Computed values

Calculations on BaUO3 (Imma) with r²SCAN+U yield a me* of 3.10 m0. With r2SCAN, we obtain for chalcopyrite LiGaSe2 a me* of 0.28 m0. With r2SCAN, we obtain for YWN3 (Cmcm) a me* of 0.74 m0. Calculations on Ca2MnN3 (#2) with r2SCAN yield a me* of 1.44 m0. With r2SCAN, we obtain for SrAg2ScF8 (#2) a me* of 3.00 m0. Calculations on rhombohedral Se (#148) (under an applied pressure of 1.5 GPa) with vdW-DF3-opt2 yield a me* of 0.20 m0. With SG4, we obtain for Pb3SrNb2O9 (#164) a me* of 0.51 m0. Calculations on orthorhombic Sb2Se3 (+3% [001]/[010] shear strain) with r²SCAN+D3(BJ) yield a me* of 0.35 m0. In experiments on unstrained Sb2Se3 (Pnma), the electron mass is 2.2 m_e. Calculations on K4Ac3PuO8 (#166) with r2SCAN yield a me* of 4.40 m0. With r2SCAN, we obtain for NbO(AsO4) (Pnma) a me* of 1.00 m0. Calculations on In3AsS3 (Cm) with r²SCAN+rVV10 yield a me* of 0.15 m0. With r2SCAN, we obtain for LaCeAg2O2Te2 (P4mm) a me* of 7.40 m0. Calculations on BeSnAsP (#24) with r2SCAN yield a me* of 0.34 m0. Calculations on KBaPaO4 (#107) with r2SCAN yield a me* of 38.00 m0. With r2SCAN, we obtain for SrLaAuO3 (#63) a me* of 0.97 m0. With r²SCAN+rVV10, we obtain for CsTcH2Br8 (#2) a me* of 2.10 m0. Calculations on Na4Tb3YSe8 (R-3m) with r²SCAN+rVV10 yield a me* of 0.50 m0. Calculations on KSr2NpO5 (#71) with r2SCAN yield a me* of 33.00 m0. With r2SCAN, we obtain for stillwellite-type BaBPO5 a me* of 0.50 m0. With PBEsol, we obtain for Be2Zn3Te5 (#160) a me* of 0.43 m0. With r²SCAN+rVV10, we obtain for C6H7N3O (#15) a me* of 3.40 m0. Calculations on CsK3Bi2O5 (#8) with r2SCAN yield a me* of 1.40 m0. Calculations on Ca2CdSbP (#36) with r²SCAN+rVV10 yield a me* of 0.40 m0. Calculations on C2H3InClN (#11) (under an applied pressure of 0.5 GPa) with HSE06+D3 yield a me* of 0.18 m0. With WC, we obtain for LiBaBi (#187) a me* of 0.07 m0. With r2SCAN, we obtain for ZnCd3S2Te2 (Cm) a me* of 0.12 m0. Calculations on TlPuGeS4 (#2) with r²SCAN+rVV10 yield a me* of 15.00 m0. Calculations on K3AuI2 (#139) with PBEsol yield a me* of 0.63 m0. With r2SCAN, we obtain for CdZn3O4 (#156) a me* of 0.16 m0. With rev-vdW-DF2, we obtain for Tl2TaNbO2Br8 (#1) (remark: doubtful) a me* of 0.87 m0. Calculations on PbSnSSe (P21/m) with r2SCAN (remark: doubtful) yield a me* of 0.16 m0. Calculations on α-SnSe (#62) (+1.2% [100]/[010] shear strain) with LDA (remark: doubtful) yield a me* of 0.10 m0.